crystal, symmetry, theory, modulus of elasticity (HSE06) [GPa], shear modulus [GPa], K [GPa], lowest shear modulus over all planes and directions [GPa]
BeO6V2, C2, hybrid DFT (HSE06), 42, 22, 13, 11.8